Computed values

Zr5Co2Pt (I4/mcm) by r2SCAN => width of hyperbolic range 0.00 eV, mean interband ε2 from 800 to 2500 nm 53